First-principles data

alpha-Cu3O8V2 was studied in DFT-r2SCAN (remark: the magnetic order is undecided), where its maximum magnetic moment on an individual atom equals 0.66 μ_B.
Ce3Si3Ta2 (space group P63/mcm, #193) was studied in DFT-PBE, where its maximum magnetic moment on an individual atom equals 0.25 μ_B, its saturation magnetic polarisation Js equals 0.07 T, its abs((N_↑ − N_↓)/(N_↑ + N_↓)) at EF equals 33 % and its energy change from FM to the most stable non-FM ordering equals 1 meV per magnetic atom.
Within DFT-r2SCAN, Cr3Sb3TeZn (space group P3m1, #156) is found to have a maximum magnetic moment on an individual atom of 3.48 μ_B, a saturation magnetic polarisation Js of 0.00 T, an abs((N_↑ − N_↓)/(N_↑ + N_↓)) at EF of 0.0 % and an energy change from FM to the most stable non-FM ordering of -50.4 meV per magnetic atom.
Within r²SCAN+U, NiCr(BO3)2 (space group P1) is found to have a maximum magnetic moment on an individual atom of 1.83 μ_B, a saturation magnetic polarisation Js of 0.00 T and an energy change from FM to the most stable non-FM ordering of -14 meV per magnetic atom.